formula  symmetry  case  functional  remark  highest optical phonon frequency at Γ [cm-1]
Ta₈Al  #139  ε_biax = -0.5% in the (001) plane  r2SCAN meta-GGA  without LO-TO splitting  316